{"compound": "trigonal Sr2RhGa6", "space_group": "No. 164", "method": "DFT (r2SCAN)", "reflectivity at 450 nm [%]": 54, "reflectivity at 550 nm [%]": 63, "reflectivity at 633 nm [%]": 68, "reflectivity at 650 nm [%]": 68}
{"compound": "monoclinic NaAg3Bi2Ni4V6O24", "space_group": "No. 15", "system": "temperature: 300", "method": "r2SCAN+U", "remark": "without scattering by spins", "lattice thermal conductivity along the most conductive direction at 300 K (BTE, r2SCAN+U) [W/m-K]": 1.17, "directionally averaged isotopically pure lattice thermal conductivity κ_lat at 300 K from the Boltzmann transport equation with r²SCAN+U [W/m-K]": 1.12, "lattice thermal conductivity along the a axis at 300 K from the Boltzmann transport equation with r2SCAN+U [W/m-K]": 1.11, "κ_lat,b (300 K, BTE, r²SCAN+U) [W/m-K]": 1.10, "phonon thermal conductivity in the c direction at 300 K from the BTE with r2SCAN+U force constants [W/m-K]": 1.14}
{"compound": "trigonal CdSbAs", "space_group": "No. 156", "method": "RPA@r2SCAN", "ΔHf [eV per atom]": 0.08}
{"compound": "Co3Rh2", "space_group": "Immm", "method": "DFT (r2SCAN)", "CIE 1976 lightness": 85, "colour parameter a*": 0.00, "b*": 2, "C* value in CIELAB color space": 2}
{"compound": "Ta5Nb5C2N3", "space_group": "P3m1", "system": "W substituting for Ta (site 1 of 5), 20% W", "method": "DFT (r2SCAN)", "average DOS within approximately ±0.4 eV of the Fermi level [states/eV per atom]": 0.393}
{"compound": "tetragonal LaMg2Ge2", "space_group": "No. 123", "method": "DFT (r2SCAN)", "volume [Å3/atom]": 22.4}
{"compound": "monoclinic AuAgIn2", "space_group": "No. 6", "method": "DFT (PBEsol)", "remark": "doubtful: it relaxed to a cell whose proportions differ from the given one's by over 8%; without LO-TO splitting", "highest-frequency Γ mode without LO–TO splitting [cm⁻¹]": 154}
{"compound": "trigonal NiPo2", "space_group": "No. 164", "method": "r2SCAN+rVV10", "number of electrons in occupied 3d states per Ni atom": 8.8, "EF-referenced center of mass of the occupied Ni 3d partial DOS [eV]": -2.30, "number of electrons in occupied 6p states per Po atom": 4.1, "EF-referenced center of mass of the occupied Po 6p partial DOS [eV]": -3.45}